First-principles data

formula, symmetry, functional, real part of the dielectric constant at a wavelength of 633 nm, "optical dielectric constant (imaginary part, 633 nm)"
tetragonal LaPd2PtSi, "I4mm, #107", DFT-r2SCAN, 0.80, 19